Computed values

crystal & symmetry & functional & remark & total magnetic moment [μB per formula unit] \\
\hline
Cd2Sn2Sb3As & C2 & HSE06+D3 & - & 0.00 \\
B1 cerium monotelluride & - & DFT (r2SCAN) & - & 1.11 \\
Ir$_7$Ni$_2$Fe$_2$Mn & #35 & HISS & another spin order may be lower & 15.48 \\
A15 vanadium-gallium & #223 & DFT (PBE) & doubtful & 0.40 \\
Tl4OBr2 & I4/mmm & r2SCAN+rVV10 & - & 0.00 \\
Tl2ThTe3 & C2/m & r2SCAN+rVV10 & - & 0.00 \\
CsInCl4 & Pnma & r2SCAN+rVV10 & - & 0.00 \\
TaLiTeO$_6$ & #113 & DFT (r2SCAN) & - & 0.00 \\
SnPbS$_2$ & #11 & r2SCAN+rVV10 & - & 0.00 \\
Au$_3$Rb$_4$H & #229 & r2SCAN+rVV10 & - & 0.00 \\
marcasite-type chromium diantimonide & - & DFT-LDA & other calculations of this phase find no net moment & 2.00 \\
Ni$_2$FeC & #9 & DFT (PBE) & another spin order may be lower & 2.36 \\